O1-NiO2 in P-3m1
functional: HSE06+D3
unit cell volume (Z = 1): 30.25 Å³

Fe2PtBr8 in C2/m
functional: r2SCAN+U+rVV10
unit cell volume (Z = 2): 679.8 Å³
volume per atom: 30.90 Å³